| compound | space group | functional | result |
|---|---|---|---|
| Ga2CuPd | P4/mmm, tetragonal | DFT (PBEsol) | volume of the conventional unit cell 55.38 Å³; number of atoms in the cell 4 |
| ordered HfS0.5Se1.5 | P3m1, trigonal | PET-OMat-S+D3(BJ) (machine-learned potential) | volume of the conventional unit cell 283.2 Å³; number of atoms in the cell 12; volume per atom 23.60 Å³ |
| In | I4_1/amd, tetragonal | DFT (PBEsol) | volume of the conventional unit cell (4 atoms) 106.2 Å³ |
| Be3Al2Si6O18 | P6/mcc | DFT (PBE) | volume of the conventional unit cell (58 atoms) 695.4 Å³; volume per atom 11.99 Å³ |